First-principles data

With r2SCAN meta-GGA, we obtain for Ba3Al2Sn4 [C2/m] a 400–700 nm absorption cross section per volume of a sphere in water in the small-particle limit of 10 μm²/μm³ and a 700–1350 nm absorption cross section per volume of a sphere in water in the small-particle limit of 3.3 μm²/μm³.
Calculations on LaAu2Al3 [C2/m] with r2SCAN meta-GGA yield a stiffness coefficient c11 of 184 GPa, a stiffness coefficient c12 of 67.5 GPa, a stiffness coefficient c13 of 60.6 GPa, a stiffness coefficient c22 of 174 GPa, a stiffness coefficient c23 of 78.4 GPa and a stiffness coefficient c33 of 159 GPa.
With r2SCAN meta-GGA, we obtain for K3Sb(NO3)3F3 [Cmc21] an electron effective mass along the a axis of 3.8 mₑ and an electron effective mass along the c axis of 13 mₑ.
Calculations on Ni2RhPt6 [C2/m] with r2SCAN meta-GGA yield an average Bader volume of Ni of 10.3 Å^3, an average Bader volume of Rh of 14.0 Å^3 and an average Bader volume of Pt of 15.9 Å^3.